{"compound": "B6Co21Fe2", "space_group": "Fm-3m", "method": "r²SCAN", "volume of the unit cell (Z = 4) [Å³]": 1124}
{"compound": "MoInZn2", "space_group": "P4/mmm", "method": "mBEEF", "conventional cell volume [Å³]": 68.21, "number of atoms in the cell": 4}
{"compound": "F4FeV", "space_group": "Cmmm", "method": "r2SCAN+U", "unit-cell volume [Å³]": 148.1, "number of atoms in the cell": 12}
{"compound": "Bi2MoO8Ti", "space_group": "C2", "method": "PET-MAD-S 1.6 (machine-learned potential)", "unit-cell volume [Å³]": 313.9, "number of atoms in the cell": 24}
{"compound": "Na5Se8TaW", "space_group": "P-4", "method": "r2SCAN+rVV10", "unit cell volume (Z = 1) [Å³]": 407.1}
{"compound": "Au5Re", "space_group": "Amm2", "method": "GGA-PBEsol", "unit-cell volume (Z = 2) [Å³]": 198.4, "volume per atom [Å³]": 16.54}
{"compound": "Al2AuNb", "space_group": "P4/mmm", "method": "r²SCAN", "volume of the unit cell (4 atoms) [Å³]": 65.34}
{"compound": "CdMg3O4", "space_group": "Pm", "method": "revTPSS", "cell volume V [Å³]": 104.6, "number of formula units Z": 1}